DFT results

Crystal; Space group; Case; Functional; Remark; Result; experimental value
Fe5Pt4Pd; Pmmm; -; AM05; -; net magnetic moment 1.62 μB/atom; -
Sc12C5O; C2/m; -; DFT (r2SCAN); -; "shear modulus 43.6 GPa; Young's modulus 112 GPa; Poisson ratio 0.29; density 3.27 g/cm³; hydrostatic bulk modulus 85.7 GPa; universal anisotropy index 4.0"; -
Sr2ZnS3; Pnma; Sr on Zn's site; r²SCAN with HSE06 band edges; -; "unpaired electrons (charge +1) 1; unpaired electrons (charge 0) 0.00"; -
Sr3In2Sn2; Immm; -; DFT (r2SCAN); -; "width of hyperbolic range 0.51 eV; mean interband ε2 from 800 to 2500 nm 10"; -
InPS3Se; P1; -3% uniaxial strain parallel to [001]; HISS; -; theoretical smallest direct gap 3.749 eV; -
MgSc2Hf; R-3m; (10-10) surface, 5.5 Å slab; DFT (r2SCAN); -; "mean distance to the nearest neighbour 3.010 Å; distance between the film's outermost nuclei 5.524 Å; shortest distance between two atoms 2.886 Å"; -
VNi4Pt; P21/m; -; DFT (r2SCAN); -; net spin moment (with spin-orbit coupling) 1.23 μB per formula unit; -
51R-SiC; R3m; at 300 K; DFT (r2SCAN); -; "lattice thermal conductivity 400 W/(m K); isotopically pure lattice thermal conductivity 440 W/(m K); lattice thermal conductivity in 100 nm grains 86 W/(m K); lattice thermal diffusivity 190 mm²/s; isochoric heat capacity 2.14 MJ/(m³ K); heat capacity weighted anharmonic linewidth percent of frequency 0.13"; SiC (phase not stated): thermal conductivity = 4.9 W/(cm K) (300 K)
CsK3S2; P-4m2; -; r²SCAN+rVV10 shifted to the HSE06 gap; -; "refractive index at long wavelengths 1.79; electronic permittivity 3.22; refractive index at 589 nm 1.87; birefringence at long wavelengths 0.005; birefringence at 589 nm 0.007; Abbe number 14"; -
PbGe(PO4)2; C2/c; negative charge carriers (e⁻); r²SCAN with spin–orbit coupling; -; "highest power factor over relaxation time (300 K) 3.3 ×10¹⁰ W/(m K² s); highest power factor over relaxation time (600 K) 6.3 ×10¹⁰ W/(m K² s); highest power factor over relaxation time (900 K) 7.6 ×10¹⁰ W/(m K² s)"; -
CrNi3Rh4; Pmma; -; DFT (r2SCAN); -; "electrons per atom (filled shells, Cr 3d) 4.9; band centre from the Fermi level (filled shells, Cr 3d) -2.54 eV; electrons per atom (filled shells, Ni 3d) 8.7; band centre from the Fermi level (filled shells, Ni 3d) -2.22 eV; electrons per atom (filled shells, Rh 4d) 8.3; band centre from the Fermi level (filled shells, Rh 4d) -3.07 eV"; -
LuYO3; C2; -; DFT (r2SCAN); -; "energy above hull 3 meV/atom; cohesive energy 7.26 eV/atom; density 7.19 g/cm³"; -
BaIr4Se8; C2/m; -; hybrid DFT (HSE06); -; theoretical band gap 1.46 eV; -
Pm-3m YMg(111) on R-3m MgB9N(0001); -; -; r²SCAN+rVV10 with HSE06 band edges; this method failed a lab check: a barrier's change between two metals on one substrate; "electron barrier 0.70 eV; hole barrier 1.65 eV"; -
MnFe3Co; Cmmm; (100) surface, 7.9 Å slab; DFT-PBEsol; doubtful; "mean distance to the nearest neighbour 2.360 Å; distance between the film's outermost nuclei 6.060 Å; shortest distance between two atoms 2.225 Å"; -
WMoTeSe2S; P3m1; -; r²SCAN+rVV10; -; "reflectance (450 nm) 45 %; reflectance (550 nm) 43 %; reflectance (633 nm) 41 %; reflectance (650 nm) 41 %"; -